DFT results

* ordered Ge₀.₅Si₀.₅O₂ (P3₁21, No. 152): HSE06 computed Eg^dir 6.66 eV, computed SOC-corrected band gap 6.55 eV
* CaGaNpCl6 (P-31c): r2SCAN+U magnetization M 0.4 μB per atom